DFT results

We ran DFT (PBEsol) on the (001) surface of Mo3Pd2N [P4132] (6.8 Å film) and found that its surface energy is 2.97 J/m^2.

When RhSn<sub>2</sub>(001) surface [Cmce, #64] (top layer a half layer of Sn, then Sn) is calculated with DFT (r2SCAN), the surface energy is 1.19 J/m^2.

We ran DFT (r2SCAN) on the (0001) surface of KLuTe2 [R-3m] and found that its surface energy is 0.44 J/m^2.

When Y<sub>4</sub>ZrSi<sub>3</sub>(11-22) surface [P-31m, #162] is calculated with DFT (r2SCAN), the surface energy is 1.30 J/m^2.

We ran r²SCAN+rVV10 on the (110) surface of BiO<sub>2</sub> (bismuth dioxide) [C2/c, #15] and found that its surface energy is 0.85 J/m^2.

We ran r²SCAN+U on the (001) surface of NaNiF3 [Pnma] (ending in 2 F over F) and found that its surface energy is 0.79 J/m^2.

We ran r²SCAN+rVV10 on AuAlTe<sub>2</sub>(010) surface [Ibam, #72] (top layer Te, then AuAl) and found that its surface energy is 0.18 J/m^2.

We ran DFT (r2SCAN) on Ca<sub>2</sub>PtZn<sub>6</sub>(0001) surface [P-3m1, #164] (top layer 3 Zn, then Ca) and found that its surface energy is 1.04 J/m^2.

We ran DFT (r2SCAN) on YTaB<sub>4</sub>(0001) surface [P6/mmm, #191] and found that its surface energy is 2.69 J/m^2.

When the (010) surface of YIrGe [Pnma] (8.5 Å film) is calculated with HISS (remark: doubtful: it includes the strain energy of another functional's geometry), the surface energy is 1.77 J/m^2.

We ran DFT (r2SCAN) on HgInGaSe<sub>2</sub>S<sub>2</sub>(100) surface [C2, #5] and found that its surface energy is 0.39 J/m^2.

When the (110) surface of IrGaGe2 [Cmcm] (3.6 Å film) is calculated with BLYP (remark: doubtful: it includes the strain energy of another functional's geometry), the surface energy is 0.49 J/m^2.

We ran DFT (r2SCAN) on ordered Hf<sub>0.5</sub>Ti<sub>0.5</sub>O<sub>2</sub>(100) surface [I4<sub>1</sub>md, #109] (top layer O, then HfTiO<sub>2</sub>) and found that its surface energy is 0.91 J/m^2.

We ran DFT (r2SCAN) on Ca<sub>5</sub>Cu<sub>6</sub>O<sub>12</sub>(120) surface [P2/c, #13] (top layer 5 O, then 2 O) and found that its surface energy is 0.83 J/m^2.

When Pt<sub>9</sub>In<sub>2</sub>Bi(112) surface [P4/mmm, #123] is calculated with DFT (r2SCAN), the surface energy is 1.40 J/m^2.

When ordered HgSe<sub>0.25</sub>S<sub>0.75</sub>(110) surface [Pmn2<sub>1</sub>, #31] is calculated with r²SCAN+rVV10, the surface energy is 0.27 J/m^2.

When FeRu(10-12) surface [P6<sub>3</sub>/mmc, #194] is calculated with DFT (r2SCAN), the surface energy is 2.63 J/m^2.

We ran r²SCAN+rVV10 on Cd<sub>2</sub>SiAs<sub>2</sub>Br<sub>2</sub>(101) surface [I-42d, #122] (remark: may be polar) and found that its surface energy is 0.50 J/m^2.

We ran r²SCAN+rVV10 on Y<sub>4</sub>SbTe<sub>3</sub>(100) surface [I4/mmm, #139] and found that its surface energy is 0.58 J/m^2.

We ran DFT (r2SCAN) on the (001) surface of UPd5Al2 [I4/mmm] and found that its surface energy is 1.64 J/m^2.

When the (21-31) surface of Hf6ON2 [P-31m] is calculated with DFT (r2SCAN), the surface energy is 2.02 J/m^2.

When the (011) surface of Ba24Sr11MgO36 [Pm] is calculated with DFT (r2SCAN), the surface energy is 0.44 J/m^2.

When Na<sub>2</sub>LiMnF<sub>5</sub>(411) surface [Ima2, #46] is calculated with r²SCAN+U, the surface energy is 0.53 J/m^2.

When TlSn<sub>4</sub>(01-12) surface [R-3m, #166] is calculated with DFT (r2SCAN), the surface energy is 0.39 J/m^2.

We ran hybrid DFT (HSE06) on BaMg<sub>2</sub>AuSi(100) surface [I4mm, #107] (9.1 Å film) (remark: doubtful: it includes the strain energy of another functional's geometry) and found that its surface energy is 0.87 J/m^2.

We ran DFT (r2SCAN) on BaCa<sub>7</sub>Mn<sub>15</sub>BeP<sub>16</sub>(11-20) surface [P3m1, #156] and found that its surface energy is 1.16 J/m^2.

We ran DFT (r2SCAN) on CaFe<sub>6</sub>Ga<sub>6</sub>(001) surface [Immm, #71] and found that its surface energy is 1.46 J/m^2.

When the (010) surface of SrVO2(PO4) [P21/c] (ending in O over Sr, O and O) is calculated with DFT (r2SCAN), the surface energy is 0.59 J/m^2.

We ran DFT (r2SCAN) on Y<sub>11</sub>Mg<sub>9</sub>Co<sub>4</sub>(010) surface [Cmmm, #65] and found that its surface energy is 0.93 J/m^2.

When the (001) surface of chalcopyrite MgSnAs2 [I-42d] (ending in half a plane of As over MgSn) is calculated with r²SCAN+rVV10, the surface energy is 0.86 J/m^2.

When the (0001) surface of SrSi8 [P-3m1] is calculated with DFT (r2SCAN), the surface energy is 1.02 J/m^2.

We ran SevenNet-l3i5 (machine-learned potential) on the (11-20) surface of Ba2AuN [R3m] (7.9 Å film) and found that its surface energy is 0.26 J/m^2.